Q: What does DFT (r2SCAN) give for trigonal F6NaTc (space group P312)?
A: The minimum Tc–F interatomic distance is 1.88 Å and the minimum Na–F interatomic distance is 2.29 Å.

Q: What does DFT (r2SCAN) give for NiCu5Au6 (space group Immm)?
A: The density of states at the Fermi level is 0.33 per eV per atom.

Q: What does r²SCAN with spin–orbit coupling give for positive charge carriers (holes) in rhombohedral B6GaO18ScSr6 (space group R-3) (remark: The holes are so heavy that they may hop rather than move in bands, which the calculation assumes)?
A: The thermoelectric power at 600 K and a carrier density of 1e+18 cm⁻³ is 852 uV/K, the thermoelectric power at 600 K and a carrier density of 1e+19 cm⁻³ is 653 uV/K, the thermoelectric power at 600 K and a carrier density of 1e+20 cm⁻³ is 454 uV/K and the thermoelectric power at 600 K and a carrier density of 1e+21 cm⁻³ is 254 uV/K.

Q: What does the study of adsorption in HSE06 (starting from r²SCAN's structures) give for the monoclinic La4O7Pd (20-1) surface (space group C2/m)?
A: The E_ad of H using HSE06 is -0.42 eV.

Task: estimate the r²SCAN+rVV10 result for CsSnI3 (space group P4/mbm).
Answer: m_e* 0.13 m₀

Task: estimate the DFT (r2SCAN) result for rhombohedral Bi4Sn3Sr3 (space group R-3m) (spin polarisation off).
Answer: ΔE_f -0.38 eV per atom

Task: estimate the r²SCAN+rVV10 result for CuInCr4Te8 (space group F-43m).
Answer: minimum Cu–Te interatomic distance 2.62 Å, minimum Cr–Te interatomic distance 2.73 Å and minimum In–Te interatomic distance 2.76 Å

Q: What does DFT (r2SCAN) give for hexagonal Co2Ga3Hf3Ir (space group P-62m)?
A: The ΔE_f is -0.61 eV per atom.

Task: estimate the HSE12 result for hcp nickel (space group P6_3/mmc) (shear strain of +1.5% between the [1-100] and [11-20] directions).
Answer: min. optical phonon freq. at Γ (imag. as negative) 130.6 cm^-1

Q: What does r²SCAN+rVV10 give for monoclinic C14H10Br2Cu2N4 (space group C2/c)?
A: The minimum C–H interatomic distance is 1.08 Å, the minimum C–N interatomic distance is 1.33 Å, the minimum Cu–N interatomic distance is 1.99 Å and the minimum Cu–Br interatomic distance is 2.42 Å.

Q: What does DFT (r2SCAN) give for TiIrAl3 (space group Pm-3m)?
A: The mean atomic volume is 15.4 Å3/atom.

Q: What does HSE06 with spin–orbit coupling give for cubic As7In8P (space group F-43m)?
A: The intrinsic electrical conductivity divided by the relaxation time at 300 K is 0.00013 ×10¹⁸ per Ω m s, the intrinsic electrical conductivity divided by the relaxation time at 600 K is 0.033 ×10¹⁸ per Ω m s and the intrinsic electrical conductivity divided by the relaxation time at 900 K is 0.25 ×10¹⁸ per Ω m s.

Q: What does DFT (r2SCAN) give for orthorhombic HfIr3Zn2 (space group Cmmm)?
A: The Re(ε) at 633 nm is 5.9 and the ε_2 at 633 nm is 17.

Task: estimate the DFT (PBEsol) result for orthorhombic MoO8Sn2W (space group Pmm2) ((2,2) superlattice).
Answer: mean atomic volume 12.0 Å3/atom

Q: What does DFT (r2SCAN) give for tetragonal yttrium oxide chloride?
A: The number of 4d electrons per yttrium atom in filled states is 1.2, the occupied Y 4d band centre relative to the VBM is -2.21 eV, the number of 2p electrons per oxygen atom in filled states is 4.9, the occupied O 2p band centre relative to the VBM is -1.47 eV, the number of 3p electrons per chlorine atom in filled states is 5.5 and the occupied Cl 3p band centre relative to the VBM is -1.96 eV.

Q: What does rVV10 give for monoclinic LuS4Ta (space group P2/m)?
A: The ΔE_f is -1.47 eV per atom.

Q: What does DFT (r2SCAN) give for rubicline (AlO8RbSi3)?
A: The energy separation to the next conduction band at the CBM is 2.57 eV, the closest approach in energy of the top valence band to the next lower band around the VBM is 0.08 eV, the lowest hole effective mass in any crystal direction is 3.44 m₀, the splitting between the spin-up and spin-down valence band maxima is 0.00 eV and the energy separation between the highest and second-highest valence bands at the VBM k-point is 0.15 eV.

Q: What does hybrid DFT (HSE06) give for tetragonal InSi2Zr (space group P4/mmm)?
A: The min. optical phonon freq. at Γ (imag. as negative) is 77.38 cm^-1.

Q: What does optPBE-vdW give for rhombohedral SSc2Se (space group R3m)?
A: The density of states within about 0.2 eV of the Fermi energy is 0.242 states/eV per atom and the mean Fermi speed is 2.595 10⁵ m/s.

Q: What does r²SCAN with HSE06 band edges give for selenium incorporated on the antimony sublattice in cubic RuSbTa (space group F-43m) (growth conditions most conducive to defect formation) (remark: further charges may be stable)?
A: The formation energy E_f of the defect with charge +1 for a Fermi level at the top of the valence band is 0.54 eV and the formation energy E_f of the defect with charge 0 for a Fermi level at the top of the valence band is 1.83 eV.

Task: estimate the DFT (r2SCAN) result for rhombohedral potassium hexahydroxyplumbate (K2Pb(OH)6) (space group R-3).
Answer: static dielectric constant ε_0 7.3

Q: What does r²SCAN+rVV10 give for triclinic C16H9MnO6 (space group P-1)?
A: The magnetization M is 0.00 μB per atom.

Task: estimate the DFT-LDA result for an ultrathin sheet of monoclinic diindium pentatelluride (In2Te5) (space group C2/m) (number of layers: 2).
Answer: CBM depth below vacuum 4.27 eV

Task: estimate the DFT (PBEsol) result for cubic Mn4ScTi (space group F-43m).
Answer: magnetization M 0.25 μB per atom